First-principles data

Compound & Space group & Method & Result \\
\hline
Ba$_{2}$PbUS$_{6}$ & C2/m, no. 12 & r²SCAN+rVV10 & unit cell volume 563.2 Å³; number of formula units Z 2 \\
CdInSbS & Cm, no. 8 & r2SCAN meta-GGA & unit cell volume (Z = 2) 243.7 Å³ \\
Bi$_{4}$Se$_{2}$S & C2/m, no. 12 & rev-vdW-DF2 & unit cell volume (14 atoms) 417.5 Å³ \\
Ba$_{2}$CuScO$_{4}$ & P4/mmm, no. 123 & r2SCAN meta-GGA & unit cell volume (Z = 1) 135.8 Å³ \\
LiFe$_{2}$OF$_{5}$ & I4$_{1}$md, no. 109 & r²SCAN+U & unit cell volume (Z = 8) 775.4 Å³ \\
Dy5Tl4 & Cmce & DFT (PBE) & unit cell volume 1049 Å³; number of atoms in the cell 36 \\
Ba$_{2}$CaMn$_{2}$Bi$_{2}$O$_{2}$ & I4/mmm, no. 139 & r2SCAN meta-GGA & unit cell volume 435.8 Å³; number of atoms in the cell 18; volume per atom 24.21 Å³ \\
hexagonal zinc(II) selenide & - & DFT-LDA & unit cell volume 86.28 Å³; number of formula units Z 2; volume per atom 21.57 Å³ \\